Simulation summary

Within DFT (r2SCAN), orthorhombic Cs2AgNbSe4 (Fddd, No. 70) is found to have a G-modulus of 7 GPa and a tensile modulus of 18 GPa.

Within DFT (r2SCAN), orthorhombic V3CrAl2 (Cmmm, No. 65) is found to have a G-modulus of 77.2 GPa, a tensile modulus of 187 GPa, a negative ratio of transverse to axial strain of 0.21, a crystal density of 5.02 g/cm³, a bulk modulus (K) of 106 GPa and a universal anisotropy index A^U of 0.93.

monoclinic tin ditelluride (SnTe2) (P21/m, No. 11) was studied in r2SCAN+rVV10, where its G-modulus equals 15.3 GPa, its tensile modulus equals 38.1 GPa, its negative ratio of transverse to axial strain equals 0.24, its crystal density equals 6.42 g/cm³, its bulk modulus (K) equals 18.1 GPa and its universal anisotropy index A^U equals 4.3.

orthorhombic BiSbO3 (Pnnm, No. 58) was studied in r2SCAN+rVV10, where its G-modulus equals 16.6 GPa, its tensile modulus equals 43.3 GPa, its negative ratio of transverse to axial strain equals 0.30, its crystal density equals 7.19 g/cm³, its bulk modulus (K) equals 31.2 GPa and its universal anisotropy index A^U equals 5.5.

monoclinic Sb2AsS2 (C2/m, No. 12) was studied in r2SCAN+rVV10, where its G-modulus equals 22 GPa and its tensile modulus equals 55 GPa.

orthorhombic CeGa (Cmcm, No. 63) was studied in DFT (r2SCAN), where its G-modulus equals 27.4 GPa, its tensile modulus equals 68.5 GPa, its negative ratio of transverse to axial strain equals 0.25, its crystal density equals 6.61 g/cm³, its bulk modulus (K) equals 46.1 GPa and its universal anisotropy index A^U equals 0.94.

cubic (H3O)SbF6 (I213, No. 199) was studied in r2SCAN+rVV10, where its G-modulus equals 12.5 GPa, its tensile modulus equals 32.3 GPa, its negative ratio of transverse to axial strain equals 0.29, its crystal density equals 3.44 g/cm³, its bulk modulus (K) equals 26.1 GPa and its universal anisotropy index A^U equals 0.37.

Within DFT (r2SCAN), tetragonal LaMgPd6 (P4/mmm, No. 123) is found to have a G-modulus of 37.0 GPa, a tensile modulus of 101 GPa, a negative ratio of transverse to axial strain of 0.37, a crystal density of 9.83 g/cm³, a bulk modulus (K) of 127 GPa and a universal anisotropy index A^U of 0.78.

Within r2SCAN+U, orthorhombic CaFe3O5 (Cmcm, No. 63) is found to have a G-modulus of 80.2 GPa, a tensile modulus of 208 GPa, a negative ratio of transverse to axial strain of 0.30, a crystal density of 4.95 g/cm³, a bulk modulus (K) of 169 GPa and a universal anisotropy index A^U of 0.07.

tetragonal BiAlO4 (I41md, No. 109) was studied in DFT (r2SCAN), where its G-modulus equals 89 GPa and its tensile modulus equals 230 GPa.

Within DFT (r2SCAN), hexagonal Ti4GeB4N (P-6m2, No. 187) is found to have a G-modulus of 163 GPa and a tensile modulus of 392 GPa.

trigonal Y2BO3N (P3m1, No. 156) was studied in DFT (r2SCAN), where its G-modulus equals 25 GPa and its tensile modulus equals 71 GPa.

tetragonal BaCaSb (P4/nmm, No. 129) was studied in r2SCAN+rVV10, where its G-modulus equals 19.5 GPa, its tensile modulus equals 48.3 GPa, its negative ratio of transverse to axial strain equals 0.24, its crystal density equals 4.49 g/cm³, its bulk modulus (K) equals 30.6 GPa and its universal anisotropy index A^U equals 0.56.

CsCl-type CoGa was studied in DFT (r2SCAN), where its G-modulus equals 92.7 GPa and its tensile modulus equals 238 GPa.

Within DFT (r2SCAN), hcp Ag (P63/mmc) is found to have a G-modulus of 29.8 GPa, a tensile modulus of 81.7 GPa, a negative ratio of transverse to axial strain of 0.37, a crystal density of 10.3 g/cm³, a bulk modulus (K) of 103 GPa and a universal anisotropy index A^U of 0.24. As measured, Ag (Fm-3m) has a shear modulus of 28 GPa (approximate), a density of 10.524 g/cm³ (293 K, purest) and a bulk modulus of 103 GPa (isotropic). As measured, Ag (fcc, Fm-3m) has a Young's modulus of 75.8 GPa (average) and a Poisson's ratio of 0.37 (298 K).

orthorhombic lithium chromate(V) (Li3CrO4) (P212121, No. 19) was studied in r2SCAN+U, where its G-modulus equals 32 GPa and its tensile modulus equals 83 GPa.